compound & space group & case & functional & remark & ΔE_sub [eV] \\
\hline
Sn₇Ni₅ & I4mm, no. 107 & In on the Sn site (site 3 of 3), 1 of 21 replaced & MACE-MPA-0 (machine-learned potential) & - & -0.11 \\
AlGaIn₄Sb₆ & Pmm2, no. 25 & Cd on the In site (site 2 of 4), 1 of 8 replaced & HSE06 & doubtful & -0.08 \\
SnTl₂Te₅ & Fmmm, no. 69 & Sb on the Te site (4-fold site), 1 of 20 replaced & r2SCAN & - & 0.26 \\
Ru6IrAg & P4/mmm & Pt substituting for Ag, 1 in 4 & HSE06 & - & -2.54 \\
PtCu₄Ca₂Ge₃ & C222, no. 21 & Si on the Ge site (4-fold site), 1 of 9 replaced & BEEF-vdW & - & 0.03 \\
ordered Mg₃In₀.₇₅Ga₀.₂₅ & P4/mmm, no. 123 & Zn on the Mg site (site 4 of 5), 1 of 48 replaced & PBEsol & - & 0.19 \\
BaCoSi2 & Pmmn & Sr substituting for Ba, 1 in 8 & PBEsol & - & 0.07 \\
AgInHfS4 & Imma & Ge substituting for In, 1 in 4 & r2SCAN+SOC & - & 1.66 \\